Simulation summary

r²SCAN+U run on LiMnVO4 (Cmcm, #63) finished: magnetic moment = 0.00 μB per formula unit
PBE+U run on NaAlCrF6 (Pc, #7) (remark: the magnetic order is undecided) finished: total spin moment per formula unit = 4.00 μB